crystal; space group; functional; conventional cell volume (Z = 1) [Å³]
Be2ZnAs2; P3m1, trigonal; r2SCAN; 91.67